Computed values

IrNdGe (space group Pnma, no. 62) | r2SCAN | maximum ρλ over the transport axes 22.9 ×10⁻¹⁶ Ω m²
Y5Te3 (space group P6_3/mcm, no. 193) | r2SCAN+rVV10 | maximum ρλ over the transport axes 39.7 ×10⁻¹⁶ Ω m²
La2Ni3AgSn4 (space group P-4m2) | r2SCAN | maximum ρλ over the transport axes 21.1 ×10⁻¹⁶ Ω m²
MnCr4Ta5 (space group P4/mmm, no. 123) | r2SCAN | maximum ρλ over the transport axes 20.7 ×10⁻¹⁶ Ω m²
BaNiIn (space group P21/m) | r2SCAN+rVV10 | maximum ρλ over the transport axes 56.8 ×10⁻¹⁶ Ω m²
Pd2YLa2 (space group P4/mbm, no. 127) | r2SCAN | maximum ρλ over the transport axes 23.8 ×10⁻¹⁶ Ω m²
Sc3Mg2Al (space group P4/mmm) | r2SCAN | maximum ρλ over the transport axes 27.9 ×10⁻¹⁶ Ω m² | spin polarization P of the electric current -7 %
Sc5ZnAl4 (space group P4/mmm) | r2SCAN | maximum ρλ over the transport axes 50.0 ×10⁻¹⁶ Ω m²
InRh2Gd (space group P4/mmm, no. 123) | r2SCAN | maximum ρλ over the transport axes 45.7 ×10⁻¹⁶ Ω m² | spin polarization P of the electric current -9 %
Pt2MgY (space group P4/mmm, no. 123) | r2SCAN | maximum ρλ over the transport axes 13.8 ×10⁻¹⁶ Ω m²
Zn3Pd2Hf (space group P4mm, no. 99) | r2SCAN | maximum ρλ over the transport axes 20.7 ×10⁻¹⁶ Ω m² | spin polarization P of the electric current -14 %
Ru4Nb3Ta (space group P4/mmm, no. 123) | r2SCAN | maximum ρλ over the transport axes 8.73 ×10⁻¹⁶ Ω m²
Au4PdSr2Ge3 (space group P-4m2, no. 115) | r2SCAN | maximum ρλ over the transport axes 30.0 ×10⁻¹⁶ Ω m²
Au5Pd6Te (space group Immm, no. 71) | r2SCAN | maximum ρλ over the transport axes 20.3 ×10⁻¹⁶ Ω m²
Pt5RhHf2 (space group Pbam, no. 55) | r2SCAN | maximum ρλ over the transport axes 22.3 ×10⁻¹⁶ Ω m²
CaAuIn (space group P63/mmc) | r2SCAN | maximum ρλ over the transport axes 15.8 ×10⁻¹⁶ Ω m²